Compound, Space group, Method, Result
molybdenum tungsten oxide MoWO5, I4mm, DFT (PBE), unit cell volume (Z = 2) 250.1 Å³
scandium zinc silicide Sc6Zn5Si, Cmmm, r2SCAN meta-GGA, unit cell volume (Z = 2) 438.0 Å³; volume per atom 18.25 Å³
rubidium magnesium zinc fluoride Rb2MgZnF6, P4/mmm, r2SCAN meta-GGA, unit cell volume (10 atoms) 136.2 Å³
Sr4PdTl3 intermetallic, P4/mmm, r2SCAN meta-GGA, unit cell volume 252.6 Å³; number of formula units Z 1
zinc indium tin oxide ZnIn2SnO6, R3, r2SCAN meta-GGA, "unit cell volume (hexagonal axes, 30 atoms) 361.5 Å³"
manganese hafnium oxide MnHfO3, R3c, DFT (PBE), unit cell volume (hexagonal axes) 363.3 Å³; number of formula units Z 6
NiAgZn6, P4/mmm, r2SCAN meta-GGA, unit cell volume (8 atoms) 109.3 Å³
Ga2SeS, R3m, r2SCAN+D3(BJ), unit cell volume (hexagonal axes) 275.2 Å³; number of atoms in the cell 12